First-principles data

formula	space group	system	theory	remark	D(E) averaged from about 0.4 eV below to about 0.4 eV above EF [states/eV per atom]
Ru2NiAgAl6	No. 5	Si substituting for Al (site 4 of 6), sublattice concentration 1/18	BEEF-vdW	-	0.302
Y8GaSb3Te4	No. 166	-	DFT-PBEsol	-	0.333
Cu2ZnGaTe4	No. 121	neutral Cu vacancy, 32 atoms/cell	DFT-PBEsol	-	0.492
HfTi3Se8	No. 12	(001) in-plane biaxial strain of +1.5%	DFT (r2SCAN)	doubtful: the average over energy may be far from the value at the Fermi level itself, and can even change the other way	0.211